DFT results

Compound & Symmetry & Method & Result \\
\hline
Pd2Zn3Al & C2/c & DFT-r2SCAN & elastic constant (C11) 262 GPa; elastic constant (C12) 105 GPa; elastic constant (C13) 73.2 GPa; elastic constant (C22) 206 GPa; elastic constant (C23) 112 GPa; elastic constant (C33) 240 GPa \\
Hf2SnSb3 & P-4m2 & DFT-r2SCAN & volume 23.8 Å³/atom \\